Calculated properties

* scandium(III) telluride (Sc2Te3) (space group No. 12), at 600 K: r2SCAN+rVV10 lattice thermal conductivity within one 100 nm grain (a) 1.6 W/(m K), lattice thermal conductivity within one 100 nm grain (b) 1.4 W/(m K), lattice thermal conductivity within one 100 nm grain (c) 1.2 W/(m K)
* Cs3Al2F9 (space group P63/mmc), at 300 K: r2SCAN lattice thermal conductivity within one 100 nm grain (a) 0.72 W/(m K), lattice thermal conductivity within one 100 nm grain (b) 0.72 W/(m K), lattice thermal conductivity within one 100 nm grain (c) 0.91 W/(m K)
* zinc silicate (Zn2SiO4) (space group No. 148), at 600 K: r2SCAN lattice thermal conductivity within one 100 nm grain (a) 1.9 W/(m K), lattice thermal conductivity within one 100 nm grain (b) 1.9 W/(m K), lattice thermal conductivity within one 100 nm grain (c) 3.0 W/(m K)
* Sr2CaWO6 (space group P21/c), at 600 K: r2SCAN lattice thermal conductivity within one 100 nm grain (a) 1.4 W/(m K), lattice thermal conductivity within one 100 nm grain (b) 1.4 W/(m K), lattice thermal conductivity within one 100 nm grain (c) 1.5 W/(m K)
* ZnTbCsSe3 (space group No. 63), at 300 K: r2SCAN+rVV10 lattice thermal conductivity within one 100 nm grain (a) 2.0 W/(m K), lattice thermal conductivity within one 100 nm grain (b) 0.49 W/(m K), lattice thermal conductivity within one 100 nm grain (c) 1.1 W/(m K)
* beta-magnesium chloride (space group No. 164), at 300 K: r2SCAN+rVV10 lattice thermal conductivity within one 100 nm grain (a) 8.2 W/(m K), lattice thermal conductivity within one 100 nm grain (b) 8.2 W/(m K), lattice thermal conductivity within one 100 nm grain (c) 0.91 W/(m K)
* CrPt3O8 (space group No. 186), at 300 K: r2SCAN lattice thermal conductivity within one 100 nm grain (a) 18 W/(m K), lattice thermal conductivity within one 100 nm grain (b) 18 W/(m K), lattice thermal conductivity within one 100 nm grain (c) 8.2 W/(m K)
* Ti2PdBa4O10 (space group No. 64), at 300 K: r2SCAN lattice thermal conductivity within one 100 nm grain (a) 1.9 W/(m K), lattice thermal conductivity within one 100 nm grain (b) 1.2 W/(m K), lattice thermal conductivity within one 100 nm grain (c) 1.7 W/(m K)
* Ca3Te2Se (space group No. 71), at 600 K: r2SCAN+rVV10 lattice thermal conductivity within one 100 nm grain (a) 2.1 W/(m K), lattice thermal conductivity within one 100 nm grain (b) 2.6 W/(m K), lattice thermal conductivity within one 100 nm grain (c) 1.9 W/(m K)
* Sr2InRh3O8 (space group R3m), at 300 K: r2SCAN lattice thermal conductivity within one 100 nm grain (a) 2.9 W/(m K), lattice thermal conductivity within one 100 nm grain (b) 2.9 W/(m K), lattice thermal conductivity within one 100 nm grain (c) 1.1 W/(m K)
* TbCuB5O10 (space group Ibam), at 600 K: r2SCAN lattice thermal conductivity within one 100 nm grain (a) 1.3 W/(m K), lattice thermal conductivity within one 100 nm grain (b) 2.6 W/(m K), lattice thermal conductivity within one 100 nm grain (c) 4.9 W/(m K)